First-principles data

potassium aluminum titanium oxide (KAlTiO$_{4}$) [Pnn2]; r²SCAN, at 0 K, by one route; spontaneous polarization P$_{s}$ 0.3 μC/cm²